When the calcium nickel phosphide Ca₂Ni₆P₅ in Pmmn is calculated with r2SCAN, the shear modulus is 42 GPa and the Young's modulus is 112 GPa.
We ran r2SCAN on LiBeBO₃ in P-1 and found that its elastic constant (C44) is 38.9 GPa, its elastic constant (C55) is 35.2 GPa, its elastic constant (C66) is 105 GPa, its elastic constant (C14) is -0.2 GPa, its elastic constant (C15) is -34.5 GPa and its elastic constant (C16) is -0.3 GPa.